Simulation summary

tetragonal Al2IrNb (No. 123) was studied in LDA, where its cell volume V equals 58.23 Å³ and its number of formula units Z equals 1.

Within revTPSS, rhombohedral HfAl2BaO6 (No. 148) is found to have a cell volume (hexagonal axes, 30 atoms) of 431.6 Å³.

Sr3Rh2 (Cmmm) was studied in r2SCAN, where its conventional cell volume (10 atoms) equals 324.5 Å³.

cubic germanium telluride was studied in PW91, where its unit-cell volume (8 atoms) equals 217.2 Å³.

Within PBEsol, Zr2Pt7Au (Amm2) is found to have a unit cell volume (60 atoms) of 958.2 Å³.

triclinic Ti3Fe3Mn2O12 (No. 1) was studied in r²SCAN+U, where its cell volume V equals 212.4 Å³ and its number of formula units Z equals 1.

1T-molybdenum disulfide was studied in r²SCAN+rVV10, where its unit cell volume (3 atoms) equals 53.58 Å³.

Within r²SCAN+rVV10, trigonal TiPbI6 (No. 163) is found to have a volume of the conventional unit cell (16 atoms) of 638.1 Å³ and a volume per atom of 39.88 Å³.

cubic magnesium chromite (MgCr2O4) (No. 227) was studied in HSE06, where its volume of the unit cell (56 atoms) equals 576.8 Å³.

NaLiNi2O4 (P-1) was studied in r2SCAN, where its unit cell volume equals 73.22 Å³, its number of formula units Z equals 1 and its volume per atom equals 9.152 Å³.

Within HSE12s+SOC, FeB-type titanium monosilicide is found to have a unit cell volume of 115.8 Å³, a number of formula units Z of 4 and a volume per atom of 14.48 Å³.

Within PBEsol, monoclinic ZrAg2Ba2Se4S (No. 8) is found to have a volume of the conventional unit cell of 505.5 Å³ and a number of formula units Z of 2.

Within SevenNet-0 (machine-learned potential), monoclinic copper cobalt tin selenide (Cu2CoSnSe4) (No. 5) is found to have a cell volume of 369.9 Å³ and a number of formula units Z of 2.

Within MACE-MPA-0 (machine-learned potential), YGa2AlAs4 (Pm) is found to have a unit cell volume (Z = 1) of 208.7 Å³.

monoclinic TiLaSbS6 (No. 14) was studied in r²SCAN+rVV10, where its volume of the conventional unit cell (Z = 4) equals 847.8 Å³ and its volume per atom equals 23.55 Å³.

AlCl3 (R-3) was studied in r²SCAN+rVV10, where its unit-cell volume (hexagonal axes, Z = 6) equals 523.0 Å³.